DFT results

- scandium aluminum nitride Sc5Al2N7 (No. 166): PBEsol lowest optical phonon at the zone centre (negative if imaginary) 92.50 cm⁻¹, mean lattice thermal conductivity at 300 K 21.08 W/(m K), lattice thermal conductivity across the c axis at 300 K 21.53 W/(m K), lattice thermal conductivity along the c axis at 300 K 20.20 W/(m K), mean lattice thermal conductivity at 300 K with a single isotope of each element 21.09 W/(m K)
- L12 PtPd3 (Pm-3m), -2% biaxial strain in the (001) plane: LDA lowest optical phonon at the zone centre (negative if imaginary) 141.2 cm⁻¹
- gallium aluminum oxide GaAlO3 (No. 11): HSE06 lowest optical phonon at the zone centre (negative if imaginary) 113.6 cm⁻¹
- Al3 P1 Sb2 (No. 25): r2SCAN lowest optical phonon at the zone centre (negative if imaginary) 55.86 cm⁻¹, mean lattice thermal conductivity at 300 K 25.66 W/(m K), mean lattice thermal conductivity at 300 K with a single isotope of each element 26.15 W/(m K)
- Pt1 S3 Se3 Sn2 (No. 8), at 2 GPa: rVV10 lowest optical phonon at the zone centre (negative if imaginary) 56.19 cm⁻¹
- intermetallic VFe3 (No. 139): MACE-MPA-0 (machine-learned potential) lowest optical phonon at the zone centre (negative if imaginary) 114.1 cm⁻¹
- CaCu2As2 (P-3m1): MACE-MPA-0 (machine-learned potential) lowest optical phonon at the zone centre (negative if imaginary) 56.01 cm⁻¹
- hafnium tin selenide HfSn2Se6 (No. 12): r2SCAN+rVV10 lowest optical phonon at the zone centre (negative if imaginary) 28.20 cm⁻¹
- ordered Mg0.2Cd0.4Zn0.4S (No. 44), biaxially strained by +0.5% in the (001) plane: PET-OMat-S (machine-learned potential) lowest optical phonon at the zone centre (negative if imaginary) 44.82 cm⁻¹
- Bi2Ti4O11 (C2/m), -1% biaxial strain in the (001) plane: r2SCAN lowest optical phonon at the zone centre (negative if imaginary) -43.17 cm⁻¹
- S3 Se2 Te1 Zn6 (No. 156), biaxially strained by +0.75% in the (0001) plane: HSE06 lowest optical phonon at the zone centre (negative if imaginary) 32.98 cm⁻¹
- ruthenium nickel germanide RuNi2Ge3 (No. 123): PBEsol lowest optical phonon at the zone centre (negative if imaginary) 77.41 cm⁻¹
- intermetallic W2IrNi (No. 25), uniaxial [100] strain of -3%: PET-OMat-S (machine-learned potential) lowest optical phonon at the zone centre (negative if imaginary) 86.76 cm⁻¹
- barium beryllium nitride Ba2BeN2 (No. 139), uniaxial [100] strain of -0.75%: r2SCAN lowest optical phonon at the zone centre (negative if imaginary) 71.63 cm⁻¹
- intermetallic Pt2AgGa (No. 139): r2SCAN lowest optical phonon at the zone centre (negative if imaginary) 92.40 cm⁻¹
- Ba1 O7 Te2 Zn1 (No. 40), biaxially strained by -3% in the (001) plane: HSE06 lowest optical phonon at the zone centre (negative if imaginary) 56.26 cm⁻¹